DFT results

r²SCAN+rVV10 run on monoclinic C15H14N4O [P21] finished: energy above hull = 270 meV/atom, cohesive energy = 5.01 eV/atom, density = 1.35 g/cm³
r²SCAN+rVV10 run on orthorhombic AlAgRb2As2 [Ibam] finished: energy above hull = 27 meV/atom, cohesive energy = 3.00 eV/atom, density = 4.75 g/cm³
r²SCAN+U+rVV10 run on monoclinic FeCeCl6 [C2/m] finished: energy above hull = 75 meV/atom, density = 3.28 g/cm³
DFT-r2SCAN run on triclinic CeBN2 [P-1] finished: energy above hull = 8 meV/atom, cohesive energy = 6.47 eV/atom, density = 6.06 g/cm³
r²SCAN+rVV10 run on rhombohedral USm3Rb3S8 [R-3m] (remark: 4f levels left out) finished: energy above hull = 9 meV/atom, density = 4.45 g/cm³, net moment without 4f moments = 0.00 μB per formula unit
DFT-r2SCAN run on orthorhombic CsEuB3H12 [P21212] finished: energy above hull = 0.0 meV/atom, cohesive energy = 3.36 eV/atom, density = 2.85 g/cm³
DFT-r2SCAN run on BaPt2P3 [P21/c] finished: energy above hull = 0.0 meV/atom, cohesive energy = 4.97 eV/atom, density = 7.58 g/cm³, formation energy with spin-orbit coupling = -1.028 eV/atom
DFT-r2SCAN run on monoclinic MgNa4Si2Se6 [C2] finished: energy above hull = 0.0 meV/atom, cohesive energy = 3.48 eV/atom, density = 3.50 g/cm³ [experimental value: density 3.506 g/cm³ (monoclinic, from X-ray cell)]
r²SCAN+rVV10 run on orthorhombic SnKAsS5 [Pbam] finished: energy above hull = 1 meV/atom, cohesive energy = 3.46 eV/atom, density = 3.13 g/cm³, formation energy with spin-orbit coupling = -0.605 eV/atom
r²SCAN+rVV10 run on cubic TaTl3S4 [I-43m] finished: energy above hull = 0.0 meV/atom, cohesive energy = 4.25 eV/atom, density = 6.84 g/cm³, formation energy with spin-orbit coupling = -0.731 eV/atom
DFT-r2SCAN run on monoclinic PrAs2 [P21/c] (remark: 4f levels left out) finished: energy above hull = 15 meV/atom, density = 6.53 g/cm³
DFT-r2SCAN run on Y4TiO4Se4 [C2/m] finished: energy above hull = 0.0 meV/atom, cohesive energy = 6.22 eV/atom, density = 5.24 g/cm³
r²SCAN+rVV10 run on monoclinic Ag2NaK3As2 [Pm] finished: energy above hull = 18 meV/atom, cohesive energy = 2.50 eV/atom, density = 3.81 g/cm³
DFT-r2SCAN run on monoclinic PdAgF4 [C2/m] finished: energy above hull = 31 meV/atom, cohesive energy = 3.15 eV/atom, density = 5.45 g/cm³
r²SCAN+U run on monoclinic CrFeRbF6 [C2] finished: energy above hull = 22 meV/atom, density = 3.38 g/cm³
r²SCAN+rVV10 run on orthorhombic ScCuRaSe3 [Cmcm] finished: energy above hull = 0.0 meV/atom, cohesive energy = 4.73 eV/atom, density = 6.43 g/cm³, formation energy with spin-orbit coupling = -1.705 eV/atom
r²SCAN+U run on Ra2CoNbO6 [I4/mmm] (remark: One compound that might be among its lowest competing phases, Ra8Co7O21 (structure by analogy, space group Fdd2, with 72 atoms in its primitive cell), went uncalculated, so the energy above the hull may be too low) finished: energy above hull = 42 meV/atom
r²SCAN+rVV10 run on triclinic C12H9N3O2S [P-1] finished: energy above hull = 300 meV/atom, cohesive energy = 5.12 eV/atom, density = 1.64 g/cm³
r²SCAN+rVV10 run on trigonal MoW2Te6 [P3m1] finished: energy above hull = 32 meV/atom, cohesive energy = 4.35 eV/atom, density = 8.54 g/cm³, formation energy with spin-orbit coupling = -0.123 eV/atom
DFT-r2SCAN run on tetragonal Fr2HF4 [P4/mmm] finished: energy above hull = 18 meV/atom, density = 5.52 g/cm³, formation energy with spin-orbit coupling = -2.187 eV/atom
r²SCAN+U run on rhombohedral InCoSr3O6 [R-3c] finished: energy above hull = 0.0 meV/atom, density = 6.02 g/cm³
r²SCAN+rVV10 run on trigonal Rb2CsH3 [P-3m1] finished: energy above hull = 5 meV/atom, cohesive energy = 1.86 eV/atom, density = 3.05 g/cm³
r²SCAN+rVV10 run on monoclinic C10H9ClCuN2O5 [C2/m] finished: energy above hull = 511 meV/atom, cohesive energy = 4.68 eV/atom, density = 2.01 g/cm³
r²SCAN+rVV10 run on monoclinic RhBr3 [C2/m] finished: energy above hull = 0.0 meV/atom, cohesive energy = 3.13 eV/atom, density = 5.50 g/cm³ [experimental value: density 5.56 g/cm³ (monoclinic)]
r²SCAN+U+rVV10 run on trigonal Mn2MgK3Cl9 [P-3m1] finished: energy above hull = 29 meV/atom, density = 2.56 g/cm³
DFT-r2SCAN run on half-Heusler LuPtSb [F-43m] finished: energy above hull = 0.0 meV/atom, cohesive energy = 5.50 eV/atom, density = 11.93 g/cm³, formation energy with spin-orbit coupling = -1.298 eV/atom
r²SCAN+rVV10 run on RbAuBr6 [P-1] finished: energy above hull = 7 meV/atom, cohesive energy = 2.33 eV/atom, density = 4.81 g/cm³, formation energy with spin-orbit coupling = -0.635 eV/atom
r²SCAN+U+rVV10 run on rhombohedral VTl2RbCl6 [R-3] finished: energy above hull = 37 meV/atom, density = 4.30 g/cm³, formation energy with spin-orbit coupling = -1.480 eV/atom
DFT-r2SCAN run on orthorhombic OsSr2O5 [Pnma] finished: energy above hull = 18 meV/atom, cohesive energy = 5.50 eV/atom, density = 6.84 g/cm³, formation energy with spin-orbit coupling = -2.268 eV/atom
r²SCAN+rVV10 run on orthorhombic AgC6F5 [Cmcm] finished: energy above hull = 391 meV/atom, cohesive energy = 5.16 eV/atom, density = 3.03 g/cm³
r²SCAN+rVV10 run on KZnInSe3 [P21/m] finished: energy above hull = 57 meV/atom, cohesive energy = 3.18 eV/atom, density = 4.70 g/cm³
r²SCAN+rVV10 run on orthorhombic TcK2OCl5 [Pnma] finished: energy above hull = 50 meV/atom, cohesive energy = 3.67 eV/atom, density = 2.88 g/cm³